Simulation summary

(010)-oriented Ca₂GaSi surface in Amm2, 4.4 Å thick by GGA-PBEsol → work function φ 2.08 eV
CdBeSe₂ in Pna2₁ by r2SCAN with spin–orbit coupling → Eg (r2SCAN+SOC) 2.27 eV